Q: What does r2SCAN meta-GGA give for Na3Al(HPO4)(PO4)(OH) (C2/m)?
A: The static k value is 7.2.

Task: estimate the r2SCAN meta-GGA result for GaAsO3 (Cm).
Answer: static k value 9.1

Task: estimate the r2SCAN+U+rVV10 and HSE06 result for MnCl2·2H2O (C2/m) (remark: has imaginary modes).
Answer: static k value 7.3

Q: What does HSE06 hybrid DFT give for Ca2TiO4 (Pbca)?
A: The static k value is 61.2.

Q: What does r2SCAN meta-GGA give for MgMoN2 (P63/mmc)?
A: The static k value is 15.2.

Task: estimate the r2SCAN meta-GGA result for BaScO2F (P4/mmm).
Answer: static k value 60.6

Task: estimate the r2SCAN meta-GGA result for BaBiO2Cl (I4mm).
Answer: static k value 17.0

Q: What does DFT (PBEsol) give for Ca4AsP11 (P1) (biaxial ε_∥ = -2%, (100) plane) (remark: doubtful)?
A: The static k value is 21.0.

Q: What does DFT (PBEsol) give for GeSe2 (I-42d) (biaxial ε_∥ = +1.5%, (110) plane)?
A: The static k value is 11.8.

Q: What does DFT (PBEsol) give for KSc2F7 (Cmmm)?
A: The static k value is 10.2.

Q: What does r2SCAN+U and HSE06 give for Zr11VO24 (P1)?
A: The static k value is 19.7.

Q: What does r2SCAN meta-GGA give for Mg2Si (Fm-3m)?
A: The static k value is 19.7.
Experimentally, it has a static permittivity of 18.8.

Q: What does r2SCAN meta-GGA give for CaAg2SiS4 (I222)?
A: The static k value is 14.4.

Q: What does r2SCAN meta-GGA give for zinc-blende BeS?
A: The static k value is 7.1.

Q: What does r2SCAN meta-GGA give for Cs2S2O6 (P63mc)?
A: The static k value is 5.5.

Q: What does r2SCAN meta-GGA give for Zn6S5Te (Cm)?
A: The static k value is 9.2.

Q: What does r2SCANh give for Li2TiMoO6 (R3)?
A: The static k value is 30.2.

Task: estimate the r2SCAN meta-GGA result for Na2SiSeO6 (R3) (+1.5% biaxial strain in the (11-20) plane).
Answer: static k value 7.8

Q: What does r2SCAN+D4 give for RbCdF2Br (P4mm)?
A: The static k value is 5.1.

Q: What does DFT (PBEsol) give for CsNaC2 (Pmmn)?
A: The static k value is 7.6.

Task: estimate the r2SCAN meta-GGA result for Ba5Re3O15Br (P63cm).
Answer: static k value 11.1

Q: What does r2SCAN meta-GGA give for Cu2C5NH4SBr (Pc)?
A: The static k value is 5.3.

Task: estimate the DFT (PBEsol) result for BaPbSO6 (P312).
Answer: static k value 15.5

Task: estimate the DFT (PBEsol) result for Ir4SbAs3Se4 (R3).
Answer: static k value 22.6